{"compound": "Al2Si2O7", "space_group": "C2/c", "system": "copper interstitial defect (Cu_i)", "method": "the study of a defect (r²SCAN, against HSE06's band edges)", "defect's formation energy in mid-gap, under the growth that favours it [eV]": 2.42, "mid-gap cost of interstitial Cu from its element [eV]": 2.42}
{"compound": "Zr3TiO8", "space_group": "I-42m", "system": "copper interstitial defect (Cu_i)", "method": "the study of a defect (r²SCAN, against HSE06's band edges, with one trapped carrier's self-interaction removed)", "defect's formation energy in mid-gap, under the growth that favours it [eV]": 2.48, "mid-gap cost of interstitial Cu from its element [eV]": 2.48}
{"compound": "Cs2Se2", "space_group": "Pbam", "system": "hydrogen interstitial defect (H_i)", "method": "the study of a defect (r²SCAN+rVV10, against HSE06's band edges, with one trapped carrier's self-interaction removed)", "defect's formation energy in mid-gap, under the growth that favours it [eV]": 0.61}
{"compound": "LaAgGaTaO6", "space_group": "P2_1", "system": "zinc atom occupying a gallium lattice site (Zn_Ga)", "method": "the study of a defect (r²SCAN, against HSE06's band edges, with one trapped carrier's self-interaction removed)", "defect's formation energy in mid-gap, under the growth that favours it [eV]": 0.26}